Computed values

cubic cadmium(II) selenide in No. 225 was studied in DFT-PBEsol, where its volume of the conventional unit cell equals 178.2 Å³, its number of atoms in the cell equals 8 and its volume per atom equals 22.28 Å³.

HfGe2SiO8 in Pmmm was studied in DFT-PBEsol, where its volume of the conventional unit cell (12 atoms) equals 118.8 Å³.

Cs8CmO6 in P-1 was studied in r²SCAN+rVV10, where its volume of the conventional unit cell (15 atoms) equals 408.4 Å³.

Within DFT-r2SCAN, cubic Na2AuTl in No. 225 is found to have a volume of the conventional unit cell of 373.8 Å³ and a number of atoms in the cell of 16.

Within PET-OMat-S (machine-learned potential), tetragonal lead bromoiodide in No. 129 is found to have a volume of the conventional unit cell of 229.2 Å³ and a number of formula units Z of 2.

monoclinic PdPoF4 in No. 5 was studied in r²SCAN+rVV10, where its volume of the conventional unit cell (Z = 4) equals 337.0 Å³.

Within optB88-vdW, alpha-molybdic anhydride in No. 62 is found to have a volume of the conventional unit cell (Z = 4) of 204.9 Å³.

monoclinic diarsenic pentasulfide in No. 15 was studied in r²SCAN+rVV10, where its volume of the conventional unit cell equals 704.5 Å³ and its number of atoms in the cell equals 28.

Within HISS+SOC, Ca4BiSeSI in I-4m2 is found to have a volume of the conventional unit cell of 474.5 Å³, a number of atoms in the cell of 16 and a volume per atom of 29.66 Å³.

monoclinic TaSnSe4 in No. 10 was studied in vdW-DF-C09, where its volume of the conventional unit cell (6 atoms) equals 147.5 Å³ and its volume per atom equals 24.58 Å³.

Within DFT-PBE, monoclinic PtPdSi2 in No. 11 is found to have a volume of the conventional unit cell of 122.2 Å³ and a number of atoms in the cell of 8.

Within DFT-HSE06, Y2PdMn3Sn4 in P-4m2 is found to have a volume of the conventional unit cell of 233.4 Å³ and a number of atoms in the cell of 10.

stannite Cu2HgSiTe4 in I-42m was studied in DFT-HSE06, where its volume of the conventional unit cell (Z = 2) equals 451.2 Å³.

Pb2SSe in P3m1 was studied in PET-MAD-S 1.6 (machine-learned potential), where its volume of the conventional unit cell (4 atoms) equals 114.3 Å³.

trigonal Pb2Cd(BO3)2 in No. 147 was studied in vdW-DF3-opt2, where its volume of the conventional unit cell (Z = 1) equals 174.9 Å³ and its volume per atom equals 15.90 Å³.

Within PET-MAD-S 1.6 (machine-learned potential), monoclinic In2Ga6As5N3 in No. 6 is found to have a volume of the conventional unit cell of 303.0 Å³ and a number of formula units Z of 1.

rhombohedral Ba3Mn2Se8 in No. 166 was studied in DFT-PBEsol, where its volume of the conventional unit cell (hexagonal axes, 39 atoms) equals 1067 Å³.

hexagonal ZrNi5 in No. 186 was studied in DFT-r2SCAN, where its volume of the conventional unit cell (12 atoms) equals 147.2 Å³.

Within DFT-HSE06, CuAl2PSe2 in I-4m2 is found to have a volume of the conventional unit cell (Z = 2) of 257.2 Å³.

Within DFT-r2SCAN, CdAs4 in P21/c is found to have a volume of the conventional unit cell of 245.6 Å³ and a number of atoms in the cell of 10.

tetragonal AgAl3 in No. 139 was studied in PET-MAD-S 1.6 (machine-learned potential), where its volume of the conventional unit cell equals 128.9 Å³ and its number of atoms in the cell equals 8.

Within PET-MAD-S 1.6 (machine-learned potential), trigonal NbGaC2 in No. 164 is found to have a volume of the conventional unit cell (Z = 2) of 103.1 Å³ and a volume per atom of 12.89 Å³.

Within DFT-r2SCAN, rhombohedral GaBiTe2 in No. 166 is found to have a volume of the conventional unit cell (hexagonal axes, Z = 3) of 373.3 Å³.

Within PET-OMAD-S (machine-learned potential), rhombohedral LaAgO2 in No. 166 is found to have a volume of the conventional unit cell (hexagonal axes, Z = 3) of 226.5 Å³ and a volume per atom of 18.87 Å³.